Cd4Hg2MgZnTe8 (P1); HSE06; atomic volume: 34.3 A^3/atom
Cu2SrCaMg2Si2N6 (C2); HLE17; calculated smallest direct gap: 2.291 eV
HgBe4S5 (I-4m2), -1% uniaxial strain along [110]; PBEsol; total energy per atom referenced to zero strain: 0.452 meV atom⁻¹; σ (uniaxial, tension positive): -0.896 GPa
RbLaTiS4 (P21/m); r²SCAN+rVV10; formation energy relative to the convex hull: 12 meV atom⁻¹; cohesive energy per atom: 5.10 eV/atom; ρ_calc: 3.41 g/cm3
AgGaIn5 (C2/c); r2SCAN; electric field gradient Vzz at Ag: 1.23 ×10²¹ V/m²; asymmetry parameter of the electric field gradient at Ag: 0.56; electric field gradient Vzz at Ga: 6.76 ×10²¹ V/m²; asymmetry parameter of the electric field gradient at Ga: 0.38; modulus of the gallium nuclear quadrupole coupling e²Qq/h: 28.0 MHz; highest pure quadrupole resonance frequency of gallium: 14.3 MHz
ordered Mg0.5Zn0.5Te (Cm), at 300 kelvin; r²SCAN+rVV10; phonon frequency at which cumulative κ_lat reaches 50% of the total: 32 cm⁻¹; phonon frequency at which cumulative κ_lat reaches 90% of the total: 72 cm⁻¹
Au2CoZn8 (Immm); r2SCAN; g(EF): 0.25 per eV per atom
Nb2NiS4Se2, nanosheet; HISS; density of electronic states g(E) within roughly 0.4 eV on either side of the Fermi level: 0.089 states/eV per atom
Al2GaP3 (P3m1), under an applied pressure of 2 GPa; PBEsol on HSE06 bands with spin–orbit coupling; isotropically averaged electron mobility μe at 300 K: 473.5 cm²/Vs; electron mobility perpendicular to the c axis at 300 K: 471.1 cm²/Vs; μn (∥ c, T = 300 K): 478.4 cm²/Vs; orientation-averaged mobility of holes at 300 K: 141.2 cm²/Vs; basal-plane hole mobility at 300 K: 167.1 cm²/Vs; c-axis μp at 300 K: 89.29 cm²/Vs
ordered Hg0.5Zn0.5Te (Pmn2_1); r²SCAN+rVV10; stiffness coefficient c44: 14.7 GPa; stiffness coefficient c55: 14.4 GPa; stiffness coefficient c66: 16.4 GPa
Hf3O3N2 (Cmcm); r2SCAN; highest phonon frequency ω_max: 805 cm⁻¹; highest zone-centre LO frequency: 780 cm⁻¹; average phonon wavenumber: 367 cm⁻¹; θD (from mean phonon frequency): 704 K; largest gap in the phonon spectrum: 13 cm⁻¹; zero-point energy (ZPE): 68.3 meV atom⁻¹
Ni4GeB (C2/c); r2SCAN (remark: elastically unstable); stiffness coefficient c44: 59.8 GPa; stiffness coefficient c55: 80.6 GPa; stiffness coefficient c66: 9.2 GPa; stiffness coefficient c15: 16.7 GPa; stiffness coefficient c25: 4.4 GPa; stiffness coefficient c35: -2.2 GPa